{"compound": "TaNb2GaB4", "space_group": "P-6m2", "method": "DFT-PBEsol", "magnetic moment [μB per formula unit]": 0.00}
{"compound": "SrPdGa", "space_group": "Pnma", "method": "DFT-r2SCAN", "total spin moment [μB per formula unit]": 0.00}
{"compound": "BaMnPSb", "space_group": "I4/mmm", "method": "revPBE", "magnetic moment per formula unit [μB]": 0.00}
{"compound": "Na2OsSbO6", "space_group": "C2/m", "method": "DFT-r2SCAN", "magnetic moment [μB per formula unit]": 0.00}
{"compound": "LiFeCl4", "space_group": "I-4", "method": "SCAN+rVV10", "remark": "another spin order may be lower", "total magnetization [μB per formula unit]": 5.00}
{"compound": "Ca7Bi3O2", "space_group": "I4/mmm", "method": "r2SCAN+rVV10", "magnetic moment [μB per formula unit]": 0.00}
{"compound": "K2CuPd3O6", "space_group": "R-3m", "method": "DFT-r2SCAN", "remark": "the magnetic order is undecided", "magnetic moment per formula unit [μB]": 3.0}
{"compound": "NaCl-type scandium bismuthide", "method": "DFT-r2SCAN", "total magnetic moment [μB per formula unit]": 0.00}
{"compound": "EuMn2As2", "space_group": "P-3m1", "method": "vdW-DF-cx+U", "remark": "not the ground state", "net moment [μB/formula unit]": 11.40}
{"compound": "lanthanum sulfide chloride (LaSCl)", "space_group": "P21/c", "method": "DFT-PBE", "total spin moment [μB per formula unit]": 0.00}
{"compound": "Fe2NiSi", "space_group": "F-43m", "method": "revPBE", "net magnetic moment [μB/formula unit]": 4.81}
{"compound": "TlPa3O8", "space_group": "P-3m1", "method": "r2SCAN+rVV10", "total magnetic moment per formula unit [μB]": 0.00}
{"compound": "ZnCuMo2O8", "space_group": "P-1", "method": "DFT-PBEsol", "remark": "another spin order may be lower", "total spin moment [μB per formula unit]": 1.00}
{"compound": "Na3FeSiCO7", "space_group": "P21/m", "method": "HISS", "remark": "not the ground state", "net magnetic moment [μB per formula unit]": 5.00}
{"compound": "GeSeS", "space_group": "C2", "method": "DFT-r2SCAN", "net moment per formula unit [μB]": 0.00}
{"compound": "BaIn2Te4", "space_group": "I422", "method": "DFT-r2SCAN", "magnetic moment [μB per formula unit]": 0.00}
{"compound": "Eu2IrIn", "space_group": "Fm-3m", "method": "DFT-r2SCAN", "net moment per formula unit [μB]": 0.00}
{"compound": "Sc3TlN", "space_group": "Pm-3m", "method": "DFT-r2SCAN", "M_tot per f.u. [μ_B]": 0.00}
{"compound": "Li4MnH6", "space_group": "Im-3m", "method": "DFT-r2SCAN", "remark": "the magnetic order is undecided", "net moment [μB/formula unit]": 0.00}
{"compound": "KNiCoTe2", "space_group": "I-4m2", "method": "DFT-r2SCAN", "magnetic moment per formula unit [μB]": 0.00}
{"compound": "Tl2LiMnH6", "space_group": "P-3m1", "method": "MS-B86bl", "remark": "another spin order may be lower", "net magnetic moment [μB per formula unit]": 2.0}
{"compound": "CsPtHg3", "space_group": "Pm-3m", "method": "DFT-r2SCAN", "total spin moment per formula unit [μB]": 0.00}
{"compound": "CoPt3Cu3", "space_group": "R3m", "method": "DFT (LDA)", "remark": "another spin order may be lower", "M_tot per f.u. [μ_B]": 1.58}
{"compound": "RbKAgSeCl", "space_group": "Cmc21", "method": "r2SCAN+rVV10", "net moment per formula unit [μB]": 0.00}